{"compound": "Na4CuO3", "space_group": "Cc", "method": "r2SCAN+U", "r2SCAN+U BTE phonon MFP at 50% thermal conductivity accumulation at 300 K [nm]": 1.8, "four-phonon scattering fraction for heat-carrying modes at 300 K from the Boltzmann transport equation with r2SCAN+U [%]": 25.4, "κ_L/κ_L,bulk for 50 nm grains at 300 K (r2SCAN+U) [%]": 93.3}
{"compound": "inverse spinel NFO", "space_group": "Imma", "method": "r2SCAN+U", "r2SCAN+U BTE phonon MFP at 50% thermal conductivity accumulation at 300 K [nm]": 175.5, "four-phonon scattering fraction for heat-carrying modes at 300 K from the Boltzmann transport equation with r2SCAN+U [%]": 4.0}